DFT results

compound & symmetry & functional & result \\
\hline
Sc4InSiN2 & P-6m2 & r2SCAN & imaginary part of the interband dielectric function at 3 eV 11; imaginary part of the interband dielectric function at 5 eV 8.2 \\
MgPtZn2 & I4/mmm & r2SCAN & imaginary part of the interband dielectric function at 0.5 eV 5.8; imaginary part of the interband dielectric function at 0.75 eV 7.2; imaginary part of the interband dielectric function at 1 eV 14; imaginary part of the interband dielectric function at 1.25 eV 14; imaginary part of the interband dielectric function at 1.5 eV 10; imaginary part of the interband dielectric function at 2 eV 21 \\